ordered BCl1.5I1.5 (space group Pm)
functional: rVV10
shear modulus (Hill average): 3.20 GPa
Young's modulus (Hill average): 8.54 GPa
Poisson's ratio (Hill average): 0.335